Rh2O3(II)-type iron sesquioxide(100) slab (Pbcn), 10.3 Å slab by PBEsol+DMFT → highest long-lived on-site d-electron moment in the paramagnetic (PM) phase 4.751 μB, maximum instantaneous local moment of a d shell 4.774 μB
platinum(IV) selenide (PtSe2) (P6_3/m) by hybrid DFT (HSE06) → calculated Eg^dir 0.69 eV, volumetric mass density 8.99 g/cc, signed distance to the hull of all other phases (positive above) 80 meV/atom; vs experiment: PtSe2 (P-3m1): density 9.53 g/cm³
ZnSrAsCl (R-3m) by r2SCAN+rVV10 → Vzz(Sr) 1.10 ×10²¹ V/m², EFG asymmetry parameter η at the Sr site 0.00, modulus of the strontium nuclear quadrupole coupling e²Qq/h 8.12 MHz, highest Sr NQR frequency 1.35 MHz, Vzz(Zn) 0.018 ×10²¹ V/m², EFG asymmetry parameter η at the Zn site 0.00
GaMg14Y (Amm2) by DFT (r2SCAN) → bulk elastic modulus 42 GPa
BaAgSb(10-10) with a Ti(0001) overlayer by r2SCAN+rVV10 (remark: this method failed a lab check: work of separation) → W_sep 2.24 J/m²
MoVP2 (P-3m1) by DFT (PBEsol) → bulk elastic modulus 214 GPa
baddeleyite (zirconium oxide), Ti(i) defect by hybrid DFT (HSE06) → transition level (4+/3+) above Ev 2.42 eV, transition level (4+/3+) below Ec 2.83 eV, triple donor level (3+/2+) above Ev 3.17 eV, triple donor level (3+/2+) below Ec 2.09 eV, double donor level (2+/+) above Ev 4.05 eV, double donor level (2+/+) below Ec 1.21 eV
Al4La (I4/mmm) by DFT (r2SCAN) → one-dimensional r.m.s. amplitude of vibration of lanthanum atoms at 0 K 0.039 Å, one-dimensional r.m.s. amplitude of vibration of aluminum atoms at 0 K 0.057 Å
AuRb3Te2 (R-3c) by r2SCAN+rVV10 → mean atoms-in-molecules (AIM) charge on Rb 0.78 e, mean atoms-in-molecules (AIM) charge on Au -0.49 e, mean atoms-in-molecules (AIM) charge on Te -0.93 e
TiLaLiO4 (P4/nmm) by DFT (r2SCAN) → bulk elastic modulus 129 GPa
CsRbHfF6 (P-31c) by DFT (r2SCAN) → modulus of the rubidium nuclear quadrupole coupling e²Qq/h 13.7 MHz, highest Rb NQR frequency 6.83 MHz, Vzz(Hf) 7.27 ×10²¹ V/m², EFG asymmetry parameter η at the Hf site 0.00, modulus of the hafnium nuclear quadrupole coupling e²Qq/h 593 MHz, highest Hf NQR frequency 127 MHz
CuC6H10O4N2·2H2O (P2_1) by r2SCAN+rVV10 → magnetization M 0.00 μ_B/atom
Ti2Sc2O7 (C2/m) by DFT (r2SCAN) → cell volume per atom 13.1 Å^3/atom
V2InO6 (P2_1/m) by DFT (r2SCAN) → formation enthalpy -2.35 eV per atom
Nb3N2 (Immm) by r2SCAN+rVV10 → G 120 GPa, Young's modulus (Y) 316 GPa
Ac3Si2S8I (C2/c), S(Si) defect by r2SCAN+rVV10 with HSE06 band edges (remark: further charges may be stable) → double donor level (2+/+) above Ev 1.18 eV, double donor level (2+/+) below Ec 2.83 eV, donor level (+/0) above Ev 1.28 eV, donor level (+/0) below Ec 2.72 eV, acceptor level (0/−) above Ev 1.86 eV, acceptor level (0/−) below Ec 2.15 eV
AuGeSe3 (C2/m) by r2SCAN+rVV10 → magnetization M 0.00 μ_B/atom
CoPt2 (Immm) by DFT (r2SCAN) → imaginary part of the interband dielectric function at 0.5 eV 75, imaginary part of the interband dielectric function at 0.75 eV 68, imaginary part of the interband dielectric function at 1 eV 51, imaginary part of the interband dielectric function at 1.25 eV 44, imaginary part of the interband dielectric function at 1.5 eV 41, imaginary part of the interband dielectric function at 2 eV 26
AlGaNiFe (Pmmm) by DFT (r2SCAN) → reflectivity for light of wavelength 450 nm 46 %, reflectivity for light of wavelength 550 nm 53 %, reflectivity for light of wavelength 633 nm 59 %, reflectivity for light of wavelength 650 nm 60 %
Ti2Ge3Si (C222_1) by DFT (r2SCAN) → C44 70.4 GPa, C55 95.3 GPa, C66 98.9 GPa
Hf2Rh2Al (Immm) by DFT (r2SCAN) → reflectivity for light of wavelength 450 nm 42 %, reflectivity for light of wavelength 550 nm 45 %, reflectivity for light of wavelength 633 nm 57 %, reflectivity for light of wavelength 650 nm 58 %
V4Mo3Cr2 (C2/m) by DFT (r2SCAN) → cell volume per atom 13.6 Å^3/atom
Zr4CuAl (I422) by G0W0 from r2SCAN → τe at 2 eV (G₀W₀) 5.0 fs, electron inelastic mean free path λ at 2 eV in the G0W0 approximation 1.4 nm, electron inelastic mean free path λ at 5 eV in the G0W0 approximation 0.3 nm, G0W0 quasiparticle lifetime of holes 2 eV below the Fermi level 2.2 fs, hot-hole inelastic mean free path λh at 2 eV from one-shot GW 0.7 nm
lead(IV) oxide (PbO2) (Pnma) by DFT (PBEsol) → density of states within about 0.4 eV of the Fermi energy 0.578 states/eV per atom